{"compound": "U2Tc3Si5", "space_group": "P4/mnc", "method": "DFT (r2SCAN)", "specific surface energy of the easiest face in its most favourable termination [J/m^2]": 1.50, "top-view Si coverage of the most stable facet [%]": 57}
{"compound": "BaLa3Ac2Sb2Te4", "space_group": "P4/mmm", "method": "r²SCAN+rVV10", "specific surface energy of the easiest face in its most favourable termination [J/m^2]": 0.42, "work function of the most stable termination of the lowest-energy surface [eV]": 1.99}